Calculated properties

Formula; Space group; System; Theory; Volume [Å³/atom]
OsGe; P213; -; PET-MAD-S 1.6 (machine-learned potential); 14.8
V3Si0.75Sn0.25; Pm-3n; random alloy; r2SCAN meta-GGA; 13.4
MgLaB₁₂; P4/mmm, no. 123; -; r2SCAN meta-GGA; 10.0
Pr2Ti3O8Cl2; Pbcn; -; r2SCAN meta-GGA; 14.6